crystal  space group  theory  theoretical band gap Eg [eV]
rhombohedral RbCd2BO3Cl2  #155  vdW-DF3-opt1  2.5